tetragonal Hf₂ZrNi in P4/mmm, Ta_Hf, 1 in 16
functional: r2SCAN
remark: doubtful
average distance from the dopant site to its 4 nearest neighbors: 2.641 Å